{"formula": "TiSnO4 (titanium tin oxide)", "sg": "Cmmm", "case": "in the unit cell of HfSnO4", "xc": "DD-RSH-CAM", "computed lowest direct bandgap [eV]": 3.965}